Simulation summary

DFT (r2SCAN) predicts that triclinic Zr<sub>7</sub>O<sub>11</sub>N<sub>2</sub> (#1) has an elastic constant (C45) of -8.7 GPa, an elastic constant (C46) of -2.3 GPa and an elastic constant (C56) of -0.9 GPa. DFT (r2SCAN) gives hexagonal Ca<sub>3</sub>La<sub>3</sub>(BO<sub>3</sub>)<sub>5</sub> (#186) an elastic constant (C11) of 221 GPa, an elastic constant (C12) of 88.6 GPa, an elastic constant (C13) of 70.9 GPa, an elastic constant (C33) of 192 GPa and an elastic constant (C44) of 52.8 GPa. DFT (r2SCAN) predicts that orthorhombic VMoIrPt (#47) has an elastic constant (C44) of 205 GPa, an elastic constant (C55) of 194 GPa and an elastic constant (C66) of 263 GPa. DFT (r2SCAN) predicts that Hf4CoRu3 (Pmmm) has an elastic constant (C11) of 368 GPa, an elastic constant (C12) of 111 GPa, an elastic constant (C13) of 110 GPa, an elastic constant (C22) of 318 GPa, an elastic constant (C23) of 142 GPa and an elastic constant (C33) of 313 GPa. DFT (r2SCAN) gives C14 WFe<sub>2</sub> an elastic constant (C11) of 400 GPa, an elastic constant (C12) of 150 GPa, an elastic constant (C13) of 137 GPa, an elastic constant (C33) of 408 GPa and an elastic constant (C44) of 108 GPa. r2SCAN+rVV10 predicts that NaMgPSO3·9H2O (P21) has an elastic constant (C11) of 51.9 GPa, an elastic constant (C12) of 23.8 GPa, an elastic constant (C13) of 27.0 GPa, an elastic constant (C22) of 43.0 GPa, an elastic constant (C23) of 33.0 GPa and an elastic constant (C33) of 63.6 GPa. r2SCAN+rVV10 gives monoclinic SrCaCo (#12) an elastic constant (C44) of 15.9 GPa, an elastic constant (C55) of 15.9 GPa, an elastic constant (C66) of 4.3 GPa, an elastic constant (C15) of 1.7 GPa, an elastic constant (C25) of -1.3 GPa and an elastic constant (C35) of -0.7 GPa. r2SCAN+U predicts that usovite-type Ba<sub>2</sub>CaCoV<sub>2</sub>F<sub>14</sub> has an elastic constant (C11) of 100 GPa, an elastic constant (C12) of 52.9 GPa, an elastic constant (C13) of 39.0 GPa, an elastic constant (C22) of 112 GPa, an elastic constant (C23) of 47.5 GPa and an elastic constant (C33) of 116 GPa. DFT (r2SCAN) predicts that Pr3WO6(BO3) (P63) has an elastic constant (C11) of 215 GPa, an elastic constant (C12) of 94.3 GPa, an elastic constant (C13) of 87.3 GPa, an elastic constant (C33) of 202 GPa and an elastic constant (C44) of 55.2 GPa. DFT (r2SCAN) predicts that SrGe2O5 (P-1) has an elastic constant (C11) of 207 GPa, an elastic constant (C12) of 92.0 GPa, an elastic constant (C13) of 88.1 GPa, an elastic constant (C22) of 224 GPa, an elastic constant (C23) of 85.5 GPa and an elastic constant (C33) of 271 GPa. DFT (r2SCAN) predicts that hexagonal CaAl<sub>2</sub>Si<sub>2</sub> (#194) has an elastic constant (C11) of 138 GPa, an elastic constant (C12) of 44.2 GPa, an elastic constant (C13) of 34.9 GPa, an elastic constant (C33) of 94.9 GPa and an elastic constant (C44) of 27.0 GPa. r2SCAN+U predicts that rhombohedral MgCrTi(PO<sub>4</sub>)<sub>3</sub> (#161) has an elastic constant (C11) of 258 GPa, an elastic constant (C12) of 115 GPa, an elastic constant (C13) of 84.9 GPa, an elastic constant (C33) of 206 GPa, an elastic constant (C44) of 68.1 GPa and an elastic constant (C14) of -2.2 GPa. DFT (r2SCAN) predicts that rhombohedral KPrO<sub>2</sub> (#166) has an elastic constant (C11) of 176 GPa, an elastic constant (C12) of 54.2 GPa, an elastic constant (C13) of 33.1 GPa, an elastic constant (C33) of 107 GPa, an elastic constant (C44) of 29.1 GPa and an elastic constant (C14) of 1.1 GPa. r2SCAN+rVV10 predicts that CsAuBr6 (#2) has an elastic constant (C45) of 4.1 GPa, an elastic constant (C46) of -0.8 GPa and an elastic constant (C56) of 2.4 GPa. DFT (r2SCAN) predicts that orthorhombic Sc<sub>6</sub>CoRu<sub>5</sub> (#71) has an elastic constant (C11) of 207 GPa, an elastic constant (C12) of 81.7 GPa, an elastic constant (C13) of 120 GPa, an elastic constant (C22) of 246 GPa, an elastic constant (C23) of 83.3 GPa and an elastic constant (C33) of 211 GPa. DFT (r2SCAN) gives HfZr2O (Pnna) an elastic constant (C44) of 79.5 GPa, an elastic constant (C55) of 47.5 GPa and an elastic constant (C66) of 84.5 GPa. DFT (r2SCAN) gives monoclinic yttrium fluoroselenide (YSeF) (#11) an elastic constant (C11) of 116 GPa, an elastic constant (C12) of 36.9 GPa, an elastic constant (C13) of 70.2 GPa, an elastic constant (C22) of 137 GPa, an elastic constant (C23) of 46.1 GPa and an elastic constant (C33) of 106 GPa. r2SCAN+rVV10 gives In4Sb3P (Pmm2) an elastic constant (C44) of 31.9 GPa, an elastic constant (C55) of 32.0 GPa and an elastic constant (C66) of 16.2 GPa. DFT (r2SCAN) gives tetragonal ZrPt<sub>9</sub>Zn<sub>2</sub> (#123) an elastic constant (C11) of 320 GPa, an elastic constant (C12) of 190 GPa, an elastic constant (C13) of 197 GPa, an elastic constant (C33) of 316 GPa, an elastic constant (C44) of 110 GPa and an elastic constant (C66) of 105 GPa. r2SCAN+rVV10 gives monoclinic C<sub>4</sub>H<sub>6</sub>O<sub>6</sub>Zn (#14) an elastic constant (C46) of 1.3 GPa. DFT (r2SCAN) predicts that orthorhombic Na<sub>5</sub>WO<sub>4</sub>N (#36) has an elastic constant (C11) of 130 GPa, an elastic constant (C12) of 47.1 GPa, an elastic constant (C13) of 23.2 GPa, an elastic constant (C22) of 104 GPa, an elastic constant (C23) of 40.1 GPa and an elastic constant (C33) of 122 GPa. DFT (r2SCAN) predicts that orthorhombic Mg<sub>3</sub>Pd<sub>2</sub>Cu (#65) has an elastic constant (C11) of 164 GPa, an elastic constant (C12) of 32.2 GPa, an elastic constant (C13) of 83.7 GPa, an elastic constant (C22) of 162 GPa, an elastic constant (C23) of 83.7 GPa and an elastic constant (C33) of 114 GPa. DFT (r2SCAN) predicts that orthorhombic Y<sub>2</sub>FeIr<sub>2</sub> (#71) has an elastic constant (C44) of 26.5 GPa, an elastic constant (C55) of 33.6 GPa and an elastic constant (C66) of 53.7 GPa. DFT (r2SCAN) gives orthorhombic Ta<sub>3</sub>Mo<sub>3</sub>B<sub>4</sub> (#38) an elastic constant (C11) of 523 GPa, an elastic constant (C12) of 175 GPa, an elastic constant (C13) of 181 GPa, an elastic constant (C22) of 546 GPa, an elastic constant (C23) of 180 GPa and an elastic constant (C33) of 542 GPa. DFT (r2SCAN) gives Li5NbO5 (C2/m) an elastic constant (C46) of 9.9 GPa. r2SCAN+rVV10 predicts that rhombohedral Ba<sub>2</sub>NiZn (#160) has an elastic constant (C11) of 39.1 GPa, an elastic constant (C12) of 19.5 GPa, an elastic constant (C13) of 7.2 GPa, an elastic constant (C33) of 22.7 GPa, an elastic constant (C44) of 2.9 GPa and an elastic constant (C14) of 1.3 GPa. DFT (r2SCAN) predicts that hexagonal Sr<sub>3</sub>Ga<sub>2</sub>Al<sub>3</sub> (#194) has an elastic constant (C11) of 91.2 GPa, an elastic constant (C12) of 20.3 GPa, an elastic constant (C13) of 25.3 GPa, an elastic constant (C33) of 84.2 GPa and an elastic constant (C44) of 29.6 GPa. r2SCAN+rVV10 gives monoclinic YAlTe<sub>2</sub> (#6) an elastic constant (C11) of 84.0 GPa, an elastic constant (C12) of 40.3 GPa, an elastic constant (C13) of 36.1 GPa, an elastic constant (C22) of 103 GPa, an elastic constant (C23) of 36.7 GPa and an elastic constant (C33) of 93.8 GPa. DFT (r2SCAN) gives CaY2Zr3N6 (C2/m) an elastic constant (C44) of 161 GPa, an elastic constant (C55) of 149 GPa, an elastic constant (C66) of 143 GPa, an elastic constant (C15) of 7.4 GPa, an elastic constant (C25) of -3.5 GPa and an elastic constant (C35) of -2.4 GPa. DFT (r2SCAN) gives monoclinic Ca<sub>3</sub>Ir<sub>2</sub>Ge<sub>4</sub> (#12) an elastic constant (C44) of 33.8 GPa, an elastic constant (C55) of 44.9 GPa, an elastic constant (C66) of 52.9 GPa, an elastic constant (C15) of 10.0 GPa, an elastic constant (C25) of -9.3 GPa and an elastic constant (C35) of -22.1 GPa. DFT (r2SCAN) gives TaNiRhIr (Pmmm) an elastic constant (C44) of 190 GPa, an elastic constant (C55) of 188 GPa and an elastic constant (C66) of 176 GPa. r2SCAN+U and HSE06 predicts that monoclinic Ca<sub>2</sub>CrVO<sub>7</sub> (#8) has an elastic constant (C46) of 16.4 GPa.